Calculated properties

## Zr2InN (P63/mmc), -1% uniaxial strain along [0001]
DFT-PBEsol results
N(E) within ~0.2 eV of E_F: 0.412 states/eV per atom
ΔE vs. the undeformed cell: 0.836 meV per atom
applied uniaxial stress (σ > 0 for tension): -1.716 GPa